First-principles data

compound; symmetry; method; net moment [μB/formula unit]
Li₂TeO₄; No. 3; DFT (r2SCAN); 0.00